Calculated properties

| formula | symmetry | method | theoretical E$_g$ (direct) [eV] |
|---|---|---|---|
| TiPu$_2$Na$_2$Se$_6$ | C2/m | DFT-HSE06 | 1.16 |